Task: estimate the DFT-r2SCAN result for tetragonal Zn12Sn in I4/mmm.
Answer: d_NN(Zn–Zn) 2.57 Å and minimum zinc–tin bond distance d_min 3.15 Å

Task: estimate the DFT-r2SCAN result for orthorhombic YbNiIn4 in Cmcm.
Answer: minimum nickel–indium bond distance d_min 2.56 Å, d_NN(In–In) 2.95 Å and minimum ytterbium–indium bond distance d_min 3.24 Å

Q: What does r2SCAN+rVV10 give for rhombohedral CrSnTe3 in R-3?
A: The minimum chromium–tellurium bond distance d_min is 2.73 Å and the minimum tin–tellurium bond distance d_min is 2.95 Å.

Task: estimate the DFT-r2SCAN result for tetragonal ScPtCu2 in I4/mmm.
Answer: d_NN(Cu–Cu) 2.69 Å and minimum scandium–platinum bond distance d_min 2.69 Å

Q: What does DFT-r2SCAN give for orthorhombic Rh3Si in Pnma?
A: The minimum rhodium–silicon bond distance d_min is 2.39 Å.

Task: estimate the DFT-r2SCAN result for rhombohedral Zr2WMn3 in R-3m.
Answer: minimum tungsten–manganese bond distance d_min 2.52 Å and minimum zirconium–manganese bond distance d_min 2.95 Å

Task: estimate the DFT-r2SCAN result for orthorhombic Mg2Co in Fddd.
Answer: d_NN(Co–Co) 2.54 Å and minimum magnesium–cobalt bond distance d_min 2.63 Å

Task: estimate the r2SCAN+rVV10 result for trigonal Rb3KLi2Bi2 in P3m1.
Answer: minimum lithium–bismuth bond distance d_min 3.14 Å, minimum potassium–lithium bond distance d_min 3.62 Å, minimum rubidium–bismuth bond distance d_min 3.70 Å and minimum rubidium–lithium bond distance d_min 3.70 Å